rubidium hexachlorouranate(IV) in P2_1/c, no. 14 by r²SCAN+U → fully spin-polarised energy range at the top of the valence band 1.62 eV, opposite-spin CBM relative to the overall CBM 0.89 eV
K3Y2USe6 in C2/m by r²SCAN+rVV10 → fully spin-polarised energy range at the top of the valence band 2.09 eV, opposite-spin CBM relative to the overall CBM 0.16 eV
Cs<sub>2</sub>RbWF<sub>6</sub> in Fm-3m by r²SCAN+U → fully spin-polarised energy range at the top of the valence band 4.05 eV, opposite-spin CBM relative to the overall CBM 0.27 eV
Ba<sub>3</sub>ScPu<sub>2</sub>O<sub>9</sub> in P3m1 by r²SCAN+U → fully spin-polarised energy range at the top of the valence band 0.62 eV, opposite-spin CBM relative to the overall CBM 0.35 eV
LaCrSnO6 in P-31c by r²SCAN+U → fully spin-polarised energy range at the top of the valence band 0.61 eV, opposite-spin CBM relative to the overall CBM 1.06 eV
Ni2MnV3(PO4)6 in P1 by r²SCAN+U → fully spin-polarised energy range at the top of the valence band 1.69 eV, opposite-spin CBM relative to the overall CBM 0.95 eV
LiTlPuCl5 in C2/c by r²SCAN+U → fully spin-polarised energy range at the top of the valence band 1.19 eV, opposite-spin CBM relative to the overall CBM 1.67 eV
Fr<sub>2</sub>KPuBr<sub>6</sub> in Fm-3m by r²SCAN+U → fully spin-polarised energy range at the top of the valence band 1.19 eV, opposite-spin CBM relative to the overall CBM 1.59 eV